β-Al$_2$Te$_3$ (space group #14)
functional: r²SCAN+rVV10
heat of formation: -0.53 eV per atom
expt.: Al2Te3 (phase not stated): formation enthalpy -78 kcal/mol (298 K, combustion microbomb calorimetry)

YZrFe$_8$B$_2$ (space group #191)
functional: r²SCAN
heat of formation: -0.17 eV per atom

RuP4 (space group C2/c)
functional: r²SCAN
heat of formation: -0.51 eV per atom

Sc$_3$PdO (space group #140)
functional: SevenNet-l3i5 (machine-learned potential)
heat of formation: -1.64 eV per atom